{"formula": "Al7La8MgO24", "sg": "Pm-3m, cubic", "xc": "r²SCAN", "optical reflectivity R at 450 nm [%]": 12, "optical reflectivity R at 550 nm [%]": 12, "optical reflectivity R at 633 nm [%]": 11, "optical reflectivity R at 650 nm [%]": 10}
{"formula": "Ga3Rh2Sr2", "sg": "C2/m, monoclinic", "xc": "r²SCAN", "optical reflectivity R at 450 nm [%]": 43, "optical reflectivity R at 550 nm [%]": 45, "optical reflectivity R at 633 nm [%]": 47, "optical reflectivity R at 650 nm [%]": 48}